Computed values

Mg2TeSe (#160), Ag_Mg center / the study of a defect (r2SCAN+rVV10, along one configuration coordinate) / width of the defect's emission band at half its height, at 300 K 0.29 eV / defect's Huang-Rhys factor 9.5
Cd4ZnS5 (#160), Cu_Zn center / the study of a defect (r2SCAN, along one configuration coordinate) / width of the defect's emission band at half its height, at 300 K 0.24 eV / defect's Huang-Rhys factor 7.5
Mg2HgSe3 (#9), Ag_Hg center / the study of a defect (r2SCAN+rVV10, along one configuration coordinate) / width of the defect's emission band at half its height, at 300 K 0.29 eV / defect's Huang-Rhys factor 10.0
α-germanium nitride, Fe_Ge center / the study of a defect (r2SCAN, along one configuration coordinate) / width of the defect's emission band at half its height, at 300 K 0.54 eV / defect's Huang-Rhys factor 6.3